Simulation summary

Within r2SCAN meta-GGA, a self-trapped hole in RhAs2 (P21/c) (remark: no self-trapped carrier was found) is found to have a self-trapping energy of 0.00 eV.